Calculated properties

r²SCAN+rVV10 with HSE06 band edges predicts that Al on Zn's site in MgZnSe2 (P-4m2) (in the growth that favours it most) (remark: further charges may be stable) has a defect formation energy at the valence band maximum (q = +1) of -1.88 eV, a defect formation energy at the valence band maximum (q = 0) of 1.02 eV and a defect formation energy at the valence band maximum (q = -1) of 4.57 eV.
r²SCAN gives As2 Ga2 Sr1 (P63/mmc) a formation enthalpy of -0.78 eV atom⁻¹.
r²SCAN predicts that C3 Hf1 Nb2 (P-3m1) has an interband imaginary permittivity ε″ at 0.5 eV of 36, an interband imaginary permittivity ε″ at 0.75 eV of 55, an interband imaginary permittivity ε″ at 1 eV of 26, an interband imaginary permittivity ε″ at 1.25 eV of 19, an interband imaginary permittivity ε″ at 1.5 eV of 12 and an interband imaginary permittivity ε″ at 2 eV of 8.0.
HSE06 gives C1 Ge4 Si5 (I-4) a computed maximum gap around the Fermi energy of 1.163 eV and a computed gap between the highest occupied and lowest unoccupied levels of 1.163 eV.
r²SCAN+rVV10 with HSE06 band edges predicts that a native O interstitial in Bi2 O4 Sr1 (C2/m) (defect formation energy minimized over growth conditions) has a defect formation energy at the valence band maximum (q = +1) of 0.62 eV, a defect formation energy at the valence band maximum (q = 0) of 1.25 eV, a defect formation energy at the valence band maximum (q = -1) of 3.15 eV and a defect formation energy at the valence band maximum (q = -2) of 5.29 eV.
r²SCAN predicts that ordered In0.25Al0.75P (P-43m) has a single-crystal elastic constant C11 of 126 GPa, a single-crystal elastic constant C12 of 63.6 GPa and a single-crystal elastic constant C44 of 60.0 GPa.
r²SCAN predicts that ScTi5Fe6 (Immm) has a Re ε_r at 633 nm wavelength of 19 and a dielectric loss factor ε″ at 633 nm wavelength of 37.
r²SCAN predicts that Co1 Cu1 Ni2 (R3m) has a formation enthalpy of 0.05 eV atom⁻¹.
r²SCAN gives Zn2Ga4Al5 (P-1) a single-crystal elastic constant C24 of 9.4 GPa, a single-crystal elastic constant C25 of -1.4 GPa, a single-crystal elastic constant C26 of -1.0 GPa, a single-crystal elastic constant C34 of -5.6 GPa, a single-crystal elastic constant C35 of 0.6 GPa and a single-crystal elastic constant C36 of 0.7 GPa.
r²SCAN predicts that Cu2 Ir2 Ni7 (P-1) has a magnetic moment per atom of 0.59 μB/atom.
r²SCAN with spin–orbit coupling gives Ag1 Al3 As2 Te2 (P-4m2) (remark: The undoped crystal's own electrons and holes change the coefficient by 10 μV/K or more up to 10¹⁸ per cm³ at 900 K, and the second set's often at heavier doping and lower temperature too. Those values hang on the gap, and on giving electrons and holes the same relaxation time. r2SCAN usually makes a gap too narrow. HSE06 gives these bands a gap of 1.46 eV) a conductivity-to-relaxation-time ratio (undoped, a direction, 600 K) of 0.00027 ×10¹⁸ per Ω m s, a conductivity-to-relaxation-time ratio (undoped, a direction, 900 K) of 0.018 ×10¹⁸ per Ω m s, a σ_cc/τ at zero doping and T = 600 K of 9.1e-06 ×10¹⁸ per Ω m s and a σ_cc/τ at zero doping and T = 900 K of 0.00094 ×10¹⁸ per Ω m s.
r²SCAN+rVV10 and r²SCAN gives ordered Hg0.5Cd0.5Te (Pmn21) a single-crystal elastic constant C11 of 61.0 GPa, a single-crystal elastic constant C12 of 36.7 GPa, a single-crystal elastic constant C13 of 29.3 GPa, a single-crystal elastic constant C22 of 60.4 GPa, a single-crystal elastic constant C23 of 29.3 GPa and a single-crystal elastic constant C33 of 73.3 GPa.
OFR2 gives Si5 Sn1 (P3m1) a DOS within ~0.4 eV of E_F of 0.096 states/eV per atom.
r²SCAN predicts that Sr3In3Ga8 (Immm) has a per-atom electron population of the occupied Ga(4p) states of 2.3 and a gallium 4p band centre (filled states only, Fermi level at zero) of -3.16 eV.
r²SCAN predicts that F2 O1 Se1 Sm2 (P63/m) (calculated at 600 K) has a size of cubic forces relative to harmonic forces in per cent for classical thermal motion of 23, a percentage contribution of four-phonon processes to the scattering of heat-carrying phonons of 9 and a percentage contribution of tunneling to thermal conductivity of 21.
vdW-DF2 gives Cd substituting for Mg in BaCaMgAu2 (I-4m2) (1 in 5) an energy of substitution of -0.19 eV.